DFT results

r²SCAN predicts that C2ScV in P63/mmc, #194 has a volume of the conventional unit cell (Z = 2) of 84.80 Å³. PBE+D4 predicts that Sb2Se2Te in R-3m, #166 has a unit-cell volume (hexagonal axes, Z = 3) of 417.6 Å³.